With r²SCAN+SOC, we obtain for YbMnIn<sub>5</sub> in #123 (remark: 4f moments left out; another spin order may be lower) a magnetic moment of 3.48 μB per formula unit. Calculations on Zr<sub>3</sub>Ti<sub>3</sub>N in #227 with r2SCAN meta-GGA yield a total magnetic moment per formula unit of 2.83 μB. With r2SCAN meta-GGA, we obtain for Hf<sub>2</sub>NbFe in #129 (remark: the magnetic order is undecided) a total spin moment per formula unit of 1.15 μB. Calculations on Fe<sub>2</sub>PtPdSiGe in #99 with LAK (remark: another spin order may be lower) yield a net moment per formula unit of 4.47 μB. With r2SCAN meta-GGA, we obtain for BeB2Se4 in P42/m a total spin moment of 0.00 μB per formula unit. With HSE06 hybrid DFT, we obtain for Fe4PdNi5 in Pmmm (remark: doubtful: it relaxed to a cell whose proportions differ from the given one's by over 8%; another spin order may be lower) a net magnetic moment of 17.13 μB/formula unit. With HSE06 hybrid DFT, we obtain for WCrSi<sub>4</sub>C<sub>6</sub> in #156 (remark: another spin order may be lower) a total magnetic moment per formula unit of 2.19 μB. Calculations on Rb<sub>2</sub>CaMn<sub>2</sub>Te<sub>4</sub> in #12 with HSE06 hybrid DFT yield a net moment per formula unit of 0.00 μB.